## Ba6SnNb4O18 (space group R-3m), Sn on Ba's site, site 6c at 0 0 0.09
r2SCAN with HSE06 band edges results
remark: further charges may be stable
emission FWHM at room temperature for electron capture in charge state +2: 0.74 eV

## C4H8ClCuOS (space group No. 14)
r2SCAN+rVV10 results
average Bader charge of Cu: 0.58 e
average Bader charge of H: 0.07 e
average Bader charge of C: 0.19 e
average Bader charge of O: -1.12 e
average Bader charge of S: -0.07 e
average Bader charge of Cl: -0.69 e

## brownmillerite Sr2In2O5 (010) surface, outermost layer half a plane of O, subsurface O
r2SCAN meta-GGA results
average surface stress (f_xx + f_yy)/2 (positive in tension): -0.6 N/m

## corundum-type In2O3 (space group R-3c), (0001) surface, 4.9 Å film
HSE06 hybrid DFT results
E_vac − E_VBM: 6.2 eV
measured: In2O3 (Ia-3): surface ionisation energy = 8.15 eV

## ScNi5Si2 (space group No. 71)
r2SCAN meta-GGA results
elastic stiffness C11: 217 GPa
elastic stiffness C12: 125 GPa
elastic stiffness C13: 147 GPa
elastic stiffness C22: 341 GPa
elastic stiffness C23: 111 GPa
elastic stiffness C33: 269 GPa

## K (110) [Im-3m] deposited on Bi2Se3O10 (100) [C2/c]
r2SCAN+rVV10 with HSE06 band edges results
remark: this method failed a lab check: a barrier's change between two metals on one substrate
electron Schottky barrier: 0.529 eV
hole Schottky barrier: 4.16 eV

## Ba3Mn2S7 (space group No. 139)
r2SCAN meta-GGA results
rms atomic displacement of barium per Cartesian direction at 0 K: 0.042 Å
rms atomic displacement of manganese per Cartesian direction at 0 K: 0.047 Å
rms atomic displacement of sulfur per Cartesian direction at 0 K: 0.060 Å

## Rh2TiIn (space group Fm-3m)
r2SCAN meta-GGA results
wavelength of the reflectance dip: 560 nm
reflectivity at the dip: 42 %

## Cd2Hg2ZnSe5 (space group R3m)
optB88-vdW results
atomic volume: 29 Å³/atom

## Na4Si2Te5 (space group P-1)
r2SCAN+rVV10 results
d_NN(Si–Si): 2.35 Å
d_NN(Si–Te): 2.49 Å
d_NN(Na–Te): 3.11 Å

## La2Co8AlGa (space group Immm)
optB88-vdW results
computed bandgap energy: 0.0 eV

## HfNbRu2 (space group P4/mmm)
r2SCAN meta-GGA results
atomic volume: 16 Å³/atom

## VO2 (space group C2/c)
r2SCAN+U results
m_e*: 4.00 mₑ

## PdNi4In (space group No. 216)
DFT-LDA results
ΔH_f: -0.1 eV/atom

## Hg2Mg3ZnS4Se2 (space group No. 6)
r2SCAN meta-GGA results
hole eff. mass (directional harmonic avg.): 0.358 mₑ
maximum zone-centre vibrational frequency of the computational cell: 343.2 cm-1
formation energy referenced to the R3m phases of HgZn2S2Se and HgMg2S2Se: 5.228 meV atom⁻¹

## Gd2Co3Si5 (space group Ibam)
r2SCAN meta-GGA results
V_zz(Gd): 3.51 ×10²¹ V/m²
η_Q(Gd): 0.12
magnitude of C_Q(Gd): 108 MHz
highest-frequency Gd NQR line: 54.0 MHz

## BiSb3S6 (space group P21/m)
r2SCAN+rVV10 results
m_e*: 0.40 mₑ

## SrSF (space group Cmce)
r2SCAN meta-GGA results
static dielectric constant κ: 8

## KAgPS3 (space group No. 12)
r2SCAN+rVV10 results
distance to the convex hull: 16 meV atom⁻¹
cohesive energy E_c: 3.50 eV/atom
calculated density: 3.22 g/cm3

## K2MoCl6 (space group No. 12)
HSE06 hybrid DFT results
computed minimum direct energy gap: 1.67 eV

## Ti3Fe2Sn3 (space group P-62m)
r2SCAN meta-GGA results
density of states at the Fermi level: 0.35 per eV per atom

## Sr4PdO6 (space group No. 167), n-type carriers
HSE06+SOC results
Seebeck coefficient at room temperature and a carrier concentration of 1e+18 cm⁻³: -732 uV/K
Seebeck coefficient at room temperature and a carrier concentration of 1e+19 cm⁻³: -534 uV/K
Seebeck coefficient at room temperature and a carrier concentration of 1e+20 cm⁻³: -338 uV/K
Seebeck coefficient at room temperature and a carrier concentration of 1e+21 cm⁻³: -153 uV/K

## TaNb3V (space group No. 12)
r2SCAN meta-GGA results
Ta-5d N(E_F) per eV per Ta atom: 0.91
Nb-4d N(E_F) per eV per Nb atom: 0.92
V-3d N(E_F) per eV per V atom: 0.87

## K3NaNp2O6 (space group No. 12)
r2SCAN meta-GGA results
atomic volume: 17 Å³/atom